First-principles data

DFT-r2SCAN predicts that tetragonal barium niobium oxide Ba$_{2}$Nb$_{5}$O$_{9}$ (P4/mmm, #123) has an average linear thermal expansion coefficient at 300 K of 7.2 ×10⁻⁶ K⁻¹, a mean coefficient of linear thermal expansion from 300 to 1000 K of 8.2 ×10⁻⁶ K⁻¹, a mean linear CTE at 300 K (full QHA) of 7.4 ×10⁻⁶ K⁻¹, an average Gruneisen parameter at 300 K of 1.60, a thermal pressure coefficient γ$_{V}$ at 300 K of 4.0 MPa/K and a ZPE-induced relative change in equilibrium volume of 0.57 % of volume. r2SCAN+U predicts that orthorhombic calcium vanadium oxide CaV$_{2}$O$_{5}$ (Pmmn, #59) has an average linear thermal expansion coefficient at 300 K of 9.9 ×10⁻⁶ K⁻¹, a mean coefficient of linear thermal expansion from 300 to 1000 K of 11.3 ×10⁻⁶ K⁻¹, a mean linear CTE at 300 K (full QHA) of 10.2 ×10⁻⁶ K⁻¹, an average Gruneisen parameter at 300 K of 0.84, a thermal pressure coefficient γ$_{V}$ at 300 K of 2.0 MPa/K and a ZPE-induced relative change in equilibrium volume of 0.79 % of volume. DFT-r2SCAN predicts that EuFe2As2 (I4/mmm) has an average linear thermal expansion coefficient at 300 K of 14.8 ×10⁻⁶ K⁻¹, a mean coefficient of linear thermal expansion from 300 to 1000 K of 14.7 ×10⁻⁶ K⁻¹, a mean linear CTE at 300 K (full QHA) of 15.9 ×10⁻⁶ K⁻¹, a thermal expansivity due to electrons of -0.5 ×10⁻⁶ K⁻¹, an average Gruneisen parameter at 300 K of 1.26 and a thermal pressure coefficient γ$_{V}$ at 300 K of 2.6 MPa/K. DFT-r2SCAN predicts that Zr5Te4 (I4/m) has an average linear thermal expansion coefficient at 300 K of 10.9 ×10⁻⁶ K⁻¹, a mean coefficient of linear thermal expansion from 300 to 1000 K of 11.4 ×10⁻⁶ K⁻¹, a mean linear CTE at 300 K (full QHA) of 11.5 ×10⁻⁶ K⁻¹, a thermal expansivity due to electrons of 0.1 ×10⁻⁶ K⁻¹, an average Gruneisen parameter at 300 K of 1.47 and a thermal pressure coefficient γ$_{V}$ at 300 K of 2.3 MPa/K. DFT-r2SCAN predicts that L12-ordered Mn$_{3}$Ir has an average linear thermal expansion coefficient at 300 K of 11.1 ×10⁻⁶ K⁻¹, a mean coefficient of linear thermal expansion from 300 to 1000 K of 11.6 ×10⁻⁶ K⁻¹, a mean linear CTE at 300 K (full QHA) of 11.7 ×10⁻⁶ K⁻¹, an average Gruneisen parameter at 300 K of 1.63, a thermal pressure coefficient γ$_{V}$ at 300 K of 4.6 MPa/K and a ZPE-induced relative change in equilibrium volume of 0.45 % of volume.